Simulation summary

PBEsol run on intermetallic W7Rh6 (R-3m) finished: cell volume (hexagonal axes) = 579.2 Å³, number of atoms in the cell = 39
AM05 run on HfTi2InB (hafnium titanium indium boride) (P4/mmm) finished: cell volume = 84.03 Å³, number of formula units Z = 1